DFT (PBEsol) predicts that rhombohedral HgZn₃SeTe₃ (R3m) (under 3 GPa) has a lowest optical-branch frequency at the BZ center (negative for an imaginary mode) of 16.56 cm⁻¹.
DFT (r2SCAN) predicts that trigonal In₈N₅P₃ (P3m1) has a lowest optical-branch frequency at the BZ center (negative for an imaginary mode) of 29.71 cm⁻¹.
PET-OMAD-S (machine-learned potential) gives tetragonal CuZn₂AlS₄ (I4̄2m) a lowest optical-branch frequency at the BZ center (negative for an imaginary mode) of 85.95 cm⁻¹, a mean κ_lat (T = 300 K) of 14.26 W/(m K), a κL perpendicular to c at 300 K of 14.28 W/(m K), a lattice thermal conductivity parallel to c (300 K) of 14.21 W/(m K) and a lattice thermal conductivity (κxx + κyy + κzz)/3 at 300 K with one isotope per element of 14.54 W/(m K).
SevenNet-0+D3(BJ) (machine-learned potential) predicts that orthorhombic InPO₄ (C222₁) has a lowest optical-branch frequency at the BZ center (negative for an imaginary mode) of 52.60 cm⁻¹.
DFT (PBEsol) predicts that Pb3MgS2Se2 (R3m) has a lowest optical-branch frequency at the BZ center (negative for an imaginary mode) of 40.25 cm⁻¹, a mean κ_lat (T = 300 K) of 0.949 W/(m K), a κL perpendicular to c at 300 K of 0.936 W/(m K), a lattice thermal conductivity parallel to c (300 K) of 0.975 W/(m K) and a lattice thermal conductivity (κxx + κyy + κzz)/3 at 300 K with one isotope per element of 0.950 W/(m K).
DFT (r2SCAN) predicts that Cd4ZnTe5 (R3m) has a lowest optical-branch frequency at the BZ center (negative for an imaginary mode) of 21.72 cm⁻¹.
DFT (r2SCAN) predicts that rhombohedral SrCaBiI (R3m) has a lowest optical-branch frequency at the BZ center (negative for an imaginary mode) of 44.76 cm⁻¹, a mean κ_lat (T = 300 K) of 0.663 W/(m K), a κL perpendicular to c at 300 K of 0.725 W/(m K), a lattice thermal conductivity parallel to c (300 K) of 0.538 W/(m K) and a lattice thermal conductivity (κxx + κyy + κzz)/3 at 300 K with one isotope per element of 0.665 W/(m K).
Experiment gives ZnSiP2 (I-42d) at ambient pressure an electronic permittivity of 9.68 (along c, 300 K, infrared reflectivity) and a refractive index of 3.31 (at 600 nm, in the basal plane, 300 K). DFT (r2SCAN) gives chalcopyrite ZnSiP₂ (I4̄2d) (under 5 GPa) a lowest optical-branch frequency at the BZ center (negative for an imaginary mode) of 105.1 cm⁻¹, a mean high-frequency relative permittivity of 9.473 and an isotropically averaged refractive index n(λ → ∞) of 3.078.
hybrid DFT (HSE06) predicts that tetragonal Li₂ScBS₄ (I4̄) has a lowest optical-branch frequency at the BZ center (negative for an imaginary mode) of 117.0 cm⁻¹.
SevenNet-l3i5 (machine-learned potential) gives monoclinic Na₂H₂SSe (Pm) (remark: doubtful: it relaxed to a cell whose proportions differ from the given one's by over 8%) a lowest optical-branch frequency at the BZ center (negative for an imaginary mode) of 73.96 cm⁻¹.
hybrid DFT (HSE06) predicts that D022 VNi₃ (biaxial ε∥ = -1.5%, (001) plane) has a lowest optical-branch frequency at the BZ center (negative for an imaginary mode) of 210.5 cm⁻¹.
DFT (r2SCAN) predicts that trigonal ZrMoNbN₃ (P3m1) has a lowest optical-branch frequency at the BZ center (negative for an imaginary mode) of 111.8 cm⁻¹.
DFT (PBEsol) gives tetragonal Ag₂CdSiO₄ (I4̄2m) (in the Ag₂ZnSiO₄ lattice) a lowest optical-branch frequency at the BZ center (negative for an imaginary mode) of -32.67 cm⁻¹.
DFT (LDA) gives body-centered cubic SF₆ a lowest optical-branch frequency at the BZ center (negative for an imaginary mode) of 17.97 cm⁻¹.
Tersoff (force field) predicts that monoclinic Si₃C (C2/m) (biaxial ε∥ = -0.75%, (001) plane) has a lowest optical-branch frequency at the BZ center (negative for an imaginary mode) of 145.8 cm⁻¹.
hybrid DFT (HSE06) gives In3Ni2 (Immm) a lowest optical-branch frequency at the BZ center (negative for an imaginary mode) of 28.26 cm⁻¹.